With HSE06, we obtain for LiTeO2Br in P21/m a calculated VBM–CBM gap of 3.5 eV.

With r2SCAN+U, we obtain for Ba₂Fe₃O₈ in P1̄, #2 a d ln M/d ln V of 0.22 and a bulk modulus of 87.4 GPa.

Calculations on Ca2AlTiSi2O9F in P1 with r2SCAN+SOC yield a spin splitting of the valence band of 0.00 meV and a spin-splitting energy ΔE (CB) of 0.00 meV.

With TASK, we obtain for Rb₂BaThS₄ in P2/m, #10 an electron effective mass m* of 1.19 mₑ.

Calculations on MgMo₃S₄ in P1̄, #2 with GW (G₀W₀@r2SCAN) yield a calculated smallest direct gap of 1.82 eV, a quasiparticle renormalization factor Z at the VBM of 0.75, a CBM quasiparticle weight Z of 0.75, a calculated Eg (with SOC) of 1.72 eV and a calculated direct band gap with SOC of 1.82 eV.

With r2SCAN+rVV10, we obtain for padmaite (BiPdSe) a volume of 22 Å^3/atom.

With r²SCAN, we obtain for Eu₅(BO₃)₃F in Pnma, #62 a nearest-neighbour bond length d(B–O) of 1.37 Å, a nearest-neighbour bond length d(Eu–F) of 2.41 Å and a nearest-neighbour bond length d(Eu–O) of 2.43 Å.

Calculations on LiCaAs in Pnma with r²SCAN yield a size of the Ca NMR quadrupolar coupling CQ of 1.50 MHz, a highest-frequency Ca NQR line of 0.321 MHz, an electric field gradient Vzz at As of 4.00 ×10²¹ V/m², an EFG asymmetry parameter η at the As site of 0.03, a size of the As NMR quadrupolar coupling CQ of 30.1 MHz and a highest-frequency As NQR line of 15.1 MHz.

With HSE06, we obtain for Hf₆PtPd in Pm3̄, #200 a calculated VBM–CBM gap of 0.0 eV.

Calculations on Sr₄MgRh₃O₁₂ in Im3̄m, #229 with r²SCAN yield a bulk modulus of 151 GPa.

With r2SCAN+rVV10, we obtain for Fe₄SnSe₃S₂ in P1, #1 a calculated density of 4.88 g/cm3, an E_compound − E_competing phases of 37 meV/atom, an atomization energy per atom of 4.17 eV/atom and a total density of states (TDOS) at EF of 0.15 per eV per atom.

With HSE06, we obtain for a (112̄0) surface slab of MgYPt₄Al₂ (slab thickness of about 9 Å, indexed in the ordered cell, Mg atoms nearest the surface replaced with Zn) an E_vac − EF of 4.6 eV.

With r²SCAN, we obtain for CuRhSe₄ in P2/m, #10 a calculated VBM–CBM gap of 0.0 eV.

Calculations on VCl₂ in C2/m, #12 with r2SCAN+D3(BJ)-ATM yield a volume of 21 Å^3/atom.

With r2SCAN+rVV10, we obtain for Ba₂TeS in R3̄m, #166 an electric field gradient Vzz at S of -0.78 ×10²¹ V/m², an EFG asymmetry parameter η at the S site of 0.00, a size of the S NMR quadrupolar coupling CQ of 1.31 MHz and a highest-frequency S NQR line of 0.655 MHz.

Calculations on Re(Si) in Si₀.₄N₀.₄O₀.₂ glass (mean across sites) with HSE06 (remark: this method failed its lab check in oxides; a learned potential made the glass) yield a (+1/+2) charge transition level above the VBM of 0.27 eV, a (+1/+2) charge transition level below the CBM of 4.41 eV, a (0/+1) charge transition level above the VBM of 1.36 eV, a (0/+1) charge transition level below the CBM of 3.33 eV, a (-1/0) charge transition level above the VBM of 2.66 eV and a (-1/0) charge transition level below the CBM of 2.02 eV.

Calculations on type-I clathrate Na₄Si₂₃(100) (outermost layer Na₃Si₆, subsurface 2 Si) with r²SCAN yield an E_vac − EF of 3.4 eV.

Calculations on Ca₂Ga₄SO₇ in R3m, #160 with PBEsol yield a minimum optical phonon frequency ω_min at the Γ point (imaginary modes negative) of 63.24 cm-1, a relative permittivity εr (electronic contribution, averaged over directions) of 4.561, an orientationally averaged refractive index in the long-wavelength limit of 2.136 and an optical anisotropy Δn (ne − no) of 0.031.

With r²SCAN, we obtain for TiTa₆Fe₆(011̄8) in R3̄m, #166 a surface energy σ of 2.9 J/m^2.

Calculations on Si on Al's site next to a vacancy of Al in θ-Al2O3 in C2/m with PBE0 (remark: the host may rearrange around Si_Al–v_Al(0); the host may rearrange around Si_Al–v_Al(-1)) yield a (-1/0) charge transition level above the VBM of 1.62 eV.

With r²SCAN, we obtain for the (20-1) surface of TaNb4Se2S2 in C2/m (ending in NbS over Se) a shift of the outer S atoms toward the vacuum, relative to the slab midplane of 0.00 Å and a shift of the outer Nb atoms toward the vacuum, relative to the slab midplane of -0.29 Å.

With r2SCAN+rVV10, we obtain for Sm₂(CN₂)₃(100) in C2/m, #12 (remark: 4f levels left out) a surface IP of 5.6 eV.

Calculations on SrSnTa2O7 in I-4m2 with r²SCAN yield a band gap pressure coefficient of -85.6 meV/GPa, a calculated band gap volume deformation potential of 12.1 eV, a calculated hydrostatic deformation potential of the lowest direct gap (dE/d ln V) of 4.92 eV and a bulk modulus of 142 GPa.

Calculations on As(Ge) in rutile GeO₂ in P4₂/mnm, #136 with r²SCAN yield a (-1/+1) charge transition level above the VBM of 2.68 eV.